Simulation summary

* hexagonal iron diboride (FeB2) (P6/mmm), constrained to the MoB2 lattice: PBEsol+DMFT γel 28.368 mJ/(mol K²)